Calculations on orthorhombic ZnNiPdO<sub>4</sub> (zinc nickel palladium oxide) [Imma, #74] with r2SCAN+U yield a B/G of 2.86, a longitudinal acoustic velocity of 6.31 km/s, a speed of sound (transverse waves) of 3.08 km/s, a mean sound velocity v<sub>m</sub> of 3.46 km/s, a Debye temperature T<sub>D</sub> of 466 K and a κ<sub>min</sub> of 1.4 W/(m K).

With mBEEF, we obtain for cubic Ta<sub>2</sub>WIr intermetallic [Fm-3m, #225] a formation energy from the elements of -0.33 eV per atom.

Calculations on orthorhombic Zr<sub>3</sub>O<sub>3</sub>N<sub>2</sub> [Cmc2<sub>1</sub>, #36] (at 300 kelvin) with r2SCAN yield a lattice thermal conductivity of 9.9 W/(m K), a lattice contribution to thermal conductivity in the isotopically pure limit of 10 W/(m K), a lattice thermal conductivity including grain-boundary scattering (100 nm grains) of 5.9 W/(m K), a thermal diffusivity due to phonons of 4.6 mm²/s, a constant-volume volumetric heat capacity ρc_v of 2.18 MJ/(m³ K) and an anharmonic linewidth/frequency (heat-capacity-weighted, %) of 1.9.

Calculations on Br at the S position (site 2 of 2) in orthorhombic SeS [P2<sub>1</sub>2<sub>1</sub>2<sub>1</sub>, #19] (1/16 substitution) with rVV10 yield a total magnetization of the cell of 1 μB and a maximum site-projected spin moment of 0.287 μB.

Calculations on tetragonal Zr<sub>4</sub>TiZn<sub>5</sub> intermetallic [P4/mmm, #123] with r2SCAN yield a formation energy from the elements of -0.30 eV per atom.

With PBE0, we obtain for a pair made of C at the O position and F at the O position in bixbyite In<sub>2</sub>O<sub>3</sub> (remark: the host may rearrange around C_O–F_O(+5); C_O–F_O(+5) may not be converged; the host may rearrange around C_O(+4)) an E<sub>b</sub> (energy released on pairing) for C<sub>O</sub><sup>4+</sup> + F<sub>O</sub><sup>+</sup> ⇌ (C<sub>O</sub>–F<sub>O</sub>)<sup>5+</sup> of -1.15 eV.

With r2SCAN, we obtain for monoclinic Sr<sub>5</sub>Cu<sub>2</sub>Zn<sub>5</sub> intermetallic [C2/m, #12] an interband contribution to ε<sub>2</sub> at 3 eV of 5.2 and an interband contribution to ε<sub>2</sub> at 5 eV of 2.7.

With r2SCAN+rVV10, we obtain for rhombohedral Hg<sub>2</sub>TeS [R3m, #160] a number of electrons in occupied 5d states per Hg atom of 10, a band center ε_5d − E<sub>F</sub> of occupied Hg states of -7.15 eV, a number of electrons in occupied 5s states per Te atom of 1.9, a band center ε_5s − E<sub>F</sub> of occupied Te states of -11.40 eV, a number of electrons in occupied 5p states per Te atom of 4.9 and a band center ε_5p − E<sub>F</sub> of occupied Te states of -2.56 eV.

Calculations on a ScGa<sub>2</sub> contact to CdS(0001) with r2SCAN yield an interfacial energy of -0.39 J/m2.

With HSE06, we obtain for electrons in SmTiO3Cl [C2/m] (remark: The electrons are so heavy that they may hop rather than move in bands, which the calculation assumes) a maximum PF/τ at 300 K of 8.0 ×10¹⁰ W/(m K² s), a maximum PF/τ at 600 K of 13 ×10¹⁰ W/(m K² s) and a maximum PF/τ at 900 K of 16 ×10¹⁰ W/(m K² s).

With r2SCAN+rVV10, we obtain for MgIn15Bi4 [P4/mmm] an optical absorption per unit volume of a small spherical particle in water between 400 and 700 nm of 7.0 μm²/μm³ and an optical absorption per unit volume of a small spherical particle in water between 700 and 1350 nm of 1.7 μm²/μm³.

Calculations on monoclinic Sn<sub>4</sub>Si<sub>9</sub>C [Cm, #8] (-1.6% strain applied along the [001] axis) with GFN1-xTB (tight binding) yield a volume per atom of 21.0 Å3/atom.

With r2SCAN, we obtain for the (10-11) face of rhombohedral Zr<sub>2</sub>CoAl<sub>3</sub> intermetallic [R-3m, #166] a surface formation energy of 1.84 J/m2.

Calculations on tetragonal Hf<sub>10</sub>FeSb<sub>5</sub> (hafnium iron antimonide) [I422, #97] with r2SCAN yield a formation energy from the elements of -0.51 eV per atom.

With an optimally tuned hybrid (PBE-based), we obtain for Ba2PbSi2O6(SO4) [Pnma] an optimally tuned α<sub>SR</sub> of 31.7 % and a spread of the WF selected for tuning of 1.26 Å².

Calculations on rhombohedral Lu<sub>2</sub>CaK<sub>7</sub>B<sub>15</sub>O<sub>30</sub> [R32, #155] with r2SCAN yield a density of states effective mass for electrons of 0.63 m0, a conduction band effective density of states N<sub>c</sub> at 300 K of 1.3e+19 cm^-3, a CB1–CB2 separation of 0.93 eV, a hole mass of 4.4 m0, a DOS effective mass m*<sub>DOS</sub> (holes) of 11 m0 and a N<sub>v</sub> at 300 K of 9.1e+20 cm^-3.

Calculations on HgCr5Se8 [C2/m] with HSE06 yield a calculated single-spin-channel band gap of 2.28 eV.

Calculations on tetragonal SrCoCuGe<sub>2</sub> (strontium cobalt copper germanide) [I-4m2, #119] with r2SCAN yield a shear modulus μ of 52.0 GPa, a modulus of elasticity in tension of 127 GPa, a ν of 0.23, a calculated density of 6.48 g/cm^3, a bulk modulus (K) of 76.6 GPa and an elastic anisotropy index Aᵁ of 0.51.

With HSE06, we obtain for rhombohedral MoSbF<sub>6</sub> [R-3, #148] (remark: doubtful: it relaxed to a cell whose proportions differ from the given one's by over 8%) a maximum site-projected spin moment of 2.632 μB.

With r2SCAN, we obtain for cubic FeRuRhSi (iron ruthenium rhodium silicide) [F-43m, #216] an interband contribution to ε<sub>2</sub> at 3 eV of 23 and an interband contribution to ε<sub>2</sub> at 5 eV of 9.0.

With HSE06+SOC, we obtain for holes in LaAsO3 [P21/m] a S (900 K, doping 1e+18 cm⁻³) of 774 uV/K, a S (900 K, doping 1e+19 cm⁻³) of 576 uV/K, a S (900 K, doping 1e+20 cm⁻³) of 378 uV/K and a S (900 K, doping 1e+21 cm⁻³) of 185 uV/K.

With r2SCAN+rVV10, we obtain for Rb2EuCl4 [I4/mmm] an electron effective mass in the ab plane of 0.45 m0 and an electron effective mass m<sub>e</sub>* along the c direction of 0.48 m0.

With r2SCAN, we obtain for triclinic Li<sub>6</sub>Br<sub>2</sub>I<sub>3</sub>Cl [P1, #1] an average high-frequency dielectric constant of 2.855 and a zero-frequency electronic refractive index (directional average) of 1.690.

With r2SCAN+SOC, we obtain for holes in Pr(OH)3 [P63/m] a S (900 K, doping 1e+18 cm⁻³) of 719 uV/K, a S (900 K, doping 1e+19 cm⁻³) of 521 uV/K, a S (900 K, doping 1e+20 cm⁻³) of 327 uV/K and a S (900 K, doping 1e+21 cm⁻³) of 157 uV/K.

Calculations on F at the O position in triclinic Cd(CH<sub>4</sub>N<sub>2</sub>S)<sub>2</sub>(SCN)<sub>2</sub>·2H<sub>2</sub>O [P-1, #2] (μ<sub>i</sub> fixed by the host's decomposition phases) with r2SCAN+rVV10 with HSE06 band edges yield a ΔE<sub>f</sub>(q = +1) with the Fermi energy at the VBM of -0.30 eV and a ΔE<sub>f</sub>(q = -1) with the Fermi energy at the VBM of 4.38 eV.

With r2SCAN, we obtain for triclinic Mn<sub>4</sub>Fe<sub>3</sub>Ga<sub>2</sub> intermetallic [P-1, #2] an electronic density of states at the Fermi level N(E<sub>F</sub>) of 0.51 per eV per atom.

Calculations on monoclinic Sb<sub>3</sub>O<sub>6</sub>TeCl [Cm, #8] with r2SCAN+rVV10 yield a ΔE<sub>hull</sub> of 78 meV/atom, an energy of cohesion of 3.97 eV per atom, a calculated density of 4.21 g/cm^3 and an E<sub>form</sub> (SOC) of -1.291 eV per atom.

With r2SCAN, we obtain for cubic TiPdAuIn intermetallic [F-43m, #216] a formation energy from the elements of -0.48 eV per atom.

Calculations on Ti3Cu4 [I4/mmm] (+1% uniaxial strain along [001]) with EAM (force field) (remark: doubtful: it relaxed to a cell whose proportions differ from the given one's by over 8%) yield an elastic strain energy of 0.180 meV/atom and a uniaxial stress (+ tensile, − compressive) of 0.394 GPa.

With Meep, on r2SCAN+rVV10, we obtain for orthorhombic NaCdBi intermetallic [Pnma, #62] a WGP extinction ratio at 193 nm of 6.2 dB and a wire-grid transmittance T at λ = 193 nm of 25 %.

With r2SCAN, we obtain for an Er contact to β-Ga<sub>2</sub>O<sub>3</sub>(-201) an interfacial energy of -8.48 J/m2.

Calculations on hexagonal Mg<sub>4</sub>IrPdIn<sub>2</sub> intermetallic [P-6m2, #187] with r2SCAN (remark: metallic, and in good metals electrons carry most of the heat) yield a B/G of 2.95, a longitudinal acoustic velocity of 4.29 km/s, a speed of sound (transverse waves) of 2.07 km/s, a mean sound velocity v<sub>m</sub> of 2.33 km/s, a Debye temperature T<sub>D</sub> of 258 K and a κ<sub>min</sub> of 0.65 W/(m K).